* trigonal HgZnS2 (P3m1): r2SCAN lowest optical phonon at the zone centre (negative if imaginary) 18.45 cm⁻¹
* RbTlCuAuI4 (C2), -0.5% uniaxial strain along [100]: HSE06 lowest optical phonon at the zone centre (negative if imaginary) 19.06 cm⁻¹
* S (I4/mmm): LDA lowest optical phonon at the zone centre (negative if imaginary) 196.7 cm⁻¹
* cubic RuLaNaH6 (F-43m): SevenNet-0 (machine-learned potential) lowest optical phonon at the zone centre (negative if imaginary) 93.02 cm⁻¹
* ZrRhNiIn (F-43m): MACE-MPA-0 (machine-learned potential) lowest optical phonon at the zone centre (negative if imaginary) 98.64 cm⁻¹
* 2H-TaSe2 (P63/mmc): rVV10 lowest optical phonon at the zone centre (negative if imaginary) 15.99 cm⁻¹
* Ba2SrCl6 (P-62m): PBEsol lowest optical phonon at the zone centre (negative if imaginary) 55.05 cm⁻¹, mean electronic relative permittivity 3.432, long-wavelength refractive index (mean over directions) 1.852, birefringence (extraordinary less ordinary index) -0.033
* cinnabar CdTe (P3121), +1.2% biaxial strain in the (10-10) plane: Stillinger-Weber (force field) lowest optical phonon at the zone centre (negative if imaginary) 16.86 cm⁻¹
* tetragonal AlCsTe2 (I4/mcm): SG4 lowest optical phonon at the zone centre (negative if imaginary) 42.83 cm⁻¹, mean electronic relative permittivity 6.145, long-wavelength refractive index (mean over directions) 2.479, birefringence (extraordinary less ordinary index) 0.269
* rhombohedral PbSrSe2 (R-3m): PET-MAD-S 1.6 (machine-learned potential) lowest optical phonon at the zone centre (negative if imaginary) 50.25 cm⁻¹, mean lattice thermal conductivity at 300 K 1.597 W/(m K), lattice thermal conductivity across the c axis at 300 K 1.549 W/(m K), lattice thermal conductivity along the c axis at 300 K 1.695 W/(m K), mean lattice thermal conductivity at 300 K with a single isotope of each element 1.605 W/(m K)
* tetragonal Y2Si (I4/mcm): PBEsol lowest optical phonon at the zone centre (negative if imaginary) -122.6 cm⁻¹
* Ge3Si3C2 (Pmm2), at 6 GPa: r2SCAN lowest optical phonon at the zone centre (negative if imaginary) 89.57 cm⁻¹